{"compound": "Cr₈N", "space_group": "P4₂/mnm", "method": "DFT-r2SCAN", "formation energy from the elements [eV per atom]": -0.09}
{"compound": "SrIn₂Cl₈", "space_group": "P2/c", "method": "r²SCAN+rVV10", "formation energy from the elements [eV per atom]": -1.79}
{"compound": "Hf₂ZrVN₄", "space_group": "Pmmm", "method": "DFT-HSE06", "formation energy from the elements [eV per atom]": -1.71}
{"compound": "Ag2InAlTe4", "space_group": "I-4", "method": "r²SCAN+rVV10", "formation energy from the elements [eV per atom]": -0.36}
{"compound": "Zr2TiRh", "space_group": "P4/mmm", "method": "MACE-MPA-0 (machine-learned potential)", "formation energy from the elements [eV per atom]": -0.40}
{"compound": "Y₂ScSnC", "space_group": "P4/mmm", "method": "DFT-r2SCAN", "formation energy from the elements [eV per atom]": -0.80}
{"compound": "GaC3NH12", "space_group": "R3m", "method": "r²SCAN+rVV10", "formation energy from the elements [eV per atom]": -0.12}
{"compound": "PdAuAg₂", "space_group": "P3̄m1", "method": "MACE-MPA-0 (machine-learned potential)", "formation energy from the elements [eV per atom]": 0.23}
{"compound": "layered LiVO₂", "space_group": "R3̄m", "method": "BEEF-vdW", "formation energy from the elements [eV per atom]": -2.27}
{"compound": "Ni₃Rh₂", "space_group": "Immm", "method": "DFT-r2SCAN", "formation energy from the elements [eV per atom]": 0.02}
{"compound": "LiScSSe", "space_group": "Cc", "method": "PET-OMat-S (machine-learned potential)", "formation energy from the elements [eV per atom]": -1.52}
{"compound": "HfZrV₂C₃N", "space_group": "P2/m", "method": "r²SCAN+SOC", "remark": "doubtful: it includes the strain energy of another functional's geometry", "formation energy from the elements [eV per atom]": -1.00}
{"compound": "MgAgInSe2S", "space_group": "Cm", "method": "PET-OMat-S (machine-learned potential)", "formation energy from the elements [eV per atom]": -0.70}
{"compound": "TaNiB", "space_group": "Cmcm", "method": "DFT-r2SCAN", "formation energy from the elements [eV per atom]": -0.64}
{"compound": "Li₂TaO₃", "space_group": "Immm", "method": "r²SCAN+rVV10", "formation energy from the elements [eV per atom]": -2.61}
{"compound": "HgSb₂O₆", "space_group": "P3̄1m", "method": "r²SCAN+D4", "formation energy from the elements [eV per atom]": -1.33}
{"compound": "Hf₄FeAl₂O", "space_group": "P3̄m1", "method": "DFT-PBEsol", "formation energy from the elements [eV per atom]": -0.75}
{"compound": "CrS", "space_group": "C2/c", "method": "DFT-r2SCAN", "formation energy from the elements [eV per atom]": -0.90, "experimental value": "formation enthalpy = -155.6 kJ/mol (monoclinic, 298 K)"}
{"compound": "BaZrF₆", "space_group": "R3̄m", "method": "DFT-r2SCAN", "formation energy from the elements [eV per atom]": -4.13}
{"compound": "NaMoIn₂F₆", "space_group": "Fm3̄m", "method": "DFT-PBEsol", "formation energy from the elements [eV per atom]": -2.06}
{"compound": "Y5TiZn6", "space_group": "Immm", "method": "PET-MAD-S 1.6 (machine-learned potential)", "formation energy from the elements [eV per atom]": -0.32}
{"compound": "K₆InSb₃", "space_group": "P1", "method": "r²SCAN+rVV10", "formation energy from the elements [eV per atom]": -0.58}
{"compound": "Ti₅GeSi₂", "space_group": "Cmcm", "method": "DFT-r2SCAN", "formation energy from the elements [eV per atom]": -0.79}
{"compound": "Pb₄Cd₂Se₃Te₃", "space_group": "Cm", "method": "SevenNet-l3i5 (machine-learned potential)", "formation energy from the elements [eV per atom]": -0.44}
{"compound": "Al₂NP", "space_group": "Pmma", "method": "SCAN", "remark": "doubtful: it includes the strain energy of another functional's geometry", "formation energy from the elements [eV per atom]": -0.75}
{"compound": "Zr₂Cu₂P₃", "space_group": "C2/m", "method": "DFT-r2SCAN", "formation energy from the elements [eV per atom]": -0.92}
{"compound": "In₂TeS₅", "space_group": "P1", "method": "revTPSS", "remark": "doubtful: it includes the strain energy of another functional's geometry", "formation energy from the elements [eV per atom]": -0.27}
{"compound": "CuMgZnF₆", "space_group": "P4₂nm", "method": "r²SCAN+U", "formation energy from the elements [eV per atom]": -2.76}
{"compound": "Pb₅SnS₅Se", "space_group": "Pm", "method": "MS0", "remark": "doubtful: it includes the strain energy of another functional's geometry", "formation energy from the elements [eV per atom]": -0.46}
{"compound": "Cd3ZnS4", "space_group": "R-3m", "method": "r²SCAN+SOC", "remark": "doubtful: it includes the strain energy of another functional's geometry", "formation energy from the elements [eV per atom]": -0.71}
{"compound": "Hg₅N₄", "space_group": "C2/m", "method": "r²SCAN+rVV10", "formation energy from the elements [eV per atom]": 0.12}
{"compound": "BiSbSTe₂", "system": "free-standing 2D crystal", "method": "DFT-PBEsol", "formation energy from the elements [eV per atom]": -0.21}